Pb$_2$CdSn$_2$Te$_5$ (R$\bar{3}$m), temperature: 600 / self-consistent phonons (a learned potential corrected by r2SCAN+rVV10, on DFT's structure as the potential relaxed it when warm) / minimum T with no imaginary phonon modes (SCPH + r²SCAN-corrected MLIP) 0.0 K